DFT results

crystal; symmetry; functional; remark; ΔE‡_diss from CO2(g) (r²SCAN) [eV]; dissociation barrier of adsorbed CO2 (r2SCAN) [eV]; ETS(CO2 dissociation, r²SCAN) [eV]
PrIn2Sn(111) surface; P4/mmm, no. 123; r2SCAN; on (111), C next to In, O to In and Pr; 0.684; 1.00; 0.68